Computed values

Mg$_{2}$Pt$_{3}$Si$_{5}$ (Cmc2$_{1}$) | r2SCAN meta-GGA | plasma frequency: 3.60 eV | rms Fermi velocity: 5.78 ×10⁵ m/s | resistivity times mean free path: 23.2 ×10⁻¹⁶ Ω m² | lowest plasma frequency: 2.05 eV | highest plasma frequency: 5.00 eV | resistivity times mean free path along best axis: 12.6 ×10⁻¹⁶ Ω m²
NbNi$_{2}$Zn (Fm$\bar{3}$m) | r2SCAN meta-GGA | plasma frequency: 4.14 eV | rms Fermi velocity: 2.92 ×10⁵ m/s | resistivity times mean free path: 9.08 ×10⁻¹⁶ Ω m²
Y$_{3}$Mg$_{3}$Rh$_{2}$Al (P$\bar{6}$2m) | r2SCAN meta-GGA | plasma frequency: 3.70 eV | rms Fermi velocity: 4.47 ×10⁵ m/s | resistivity times mean free path: 17.4 ×10⁻¹⁶ Ω m² | lowest plasma frequency: 2.85 eV | highest plasma frequency: 4.99 eV | resistivity times mean free path along best axis: 9.85 ×10⁻¹⁶ Ω m²
Zr6CO (P-31c) | r2SCAN meta-GGA | plasma frequency: 2.04 eV | rms Fermi velocity: 2.49 ×10⁵ m/s | resistivity times mean free path: 30.3 ×10⁻¹⁶ Ω m² | lowest plasma frequency: 1.94 eV | highest plasma frequency: 2.24 eV | resistivity times mean free path along best axis: 25.8 ×10⁻¹⁶ Ω m²